DFT results

Q: What does r²SCAN give for Sc8Ge3Te4S (R-3m, #166)?
A: The zz component of the Ge electric-field-gradient tensor in its principal axis system is 0.70 ×10²¹ V/m², the Ge quadrupolar asymmetry parameter η_Q is 0.12, the absolute value of eQV_zz/h at the germanium nucleus is 3.33 MHz, the Ge NQR frequency ν_NQR (highest line) is 0.554 MHz, the zz component of the S electric-field-gradient tensor in its principal axis system is -0.27 ×10²¹ V/m² and the S quadrupolar asymmetry parameter η_Q is 0.00.

Task: estimate the LDA result for CdAlF6 (R-3, #148).
Answer: computed band gap 0.00 eV

Task: estimate the r2SCAN+U result for Ca2TaMoO6 (P21/m, #11).
Answer: atomic volume 12.3 Å3/atom

Task: estimate the HSE06 result for β-hafnium nitride iodide.
Answer: electronic contribution to the dielectric constant 6.06, refractive index (RI) 2.46, birefringence Δn 0.193, below-gap reflectance 0.178 and α_el 9.26 Å³ per formula unit

Task: estimate the r²SCAN result for TmCuPb (P63mc, #186) (remark: 4f levels left out).
Answer: computed band gap 0.00 eV

Q: What does r2SCAN+rVV10 give for C7H8AgN3O4 (P-1)?
A: The electron band mass is 4.50 m_0.

Task: estimate the GGA-PBEsol result for neutral Vac_Ca (site 1 of 2) in Ca2SnBiO6 (R3, #146) (30-atom cell, μ_i = μ_i(pure element)).
Answer: formation energy E_f 7.02 eV

Task: estimate the r²SCAN result for neutral Vac_P (site 1 of 4) in PbP2O6 (P21/c, #14) (72-atom cell, μ_i = μ_i(pure element)).
Answer: formation energy E_f 10.88 eV